[r2SCAN+rVV10] La4P3Cl in Cmmm: density of states at the Fermi level = 0.37 per eV per atom